Q: What does DFT-r2SCAN give for Ti₁₃Ge₃ (No. 25)?
A: The magnetic moment per formula unit is 0.46 μB.

Task: estimate the r2SCAN+rVV10 result for Ba2TeO3 (Imm2).
Answer: net magnetic moment 0.00 μB/formula unit

Task: estimate the DFT-r2SCAN result for TbNi2CuSi6 (Cmcm) (remark: 4f moments left out).
Answer: net moment per formula unit 0.00 μB

Task: estimate the DFT-r2SCAN result for Sc₂CrO₆ (No. 21).
Answer: net magnetic moment per formula unit 0.00 μB

Task: estimate the BEEF-vdW result for Sm₂BiO₂ (No. 139) (remark: other calculations of this phase find no net moment).
Answer: net magnetic moment 10.29 μB/formula unit

Task: estimate the r2SCAN+D4 result for Te₂O₃F₂ (No. 2).
Answer: net moment 0.00 μB per formula unit

Q: What does r2SCAN+U+rVV10 give for trirutile-type lithium hexafluoromolybdate(IV) (remark: the magnetic order is undecided)?
A: The total magnetic moment per formula unit is 2.00 μB.

Q: What does PBE+U give for MnCu2Nb2O8 (C2/c) (remark: another spin order may be lower)?
A: The total magnetic moment per formula unit is 3.00 μB.

Q: What does DFT-r2SCAN give for Ti₃Au₂ (No. 139)?
A: The net magnetic moment per formula unit is 0.00 μB.

Task: estimate the r2SCAN+rVV10 result for Si₂(CN₂)N₂ (No. 36).
Answer: total magnetic moment 0.00 μB/formula unit

Task: estimate the mTASK result for MnPtF₆ (No. 148) (remark: not the ground state).
Answer: total spin moment 5.00 μB/formula unit

Q: What does DFT-r2SCAN give for Sr₂CuRhO₆ (No. 87)?
A: The net magnetic moment per formula unit is 4.0 μB.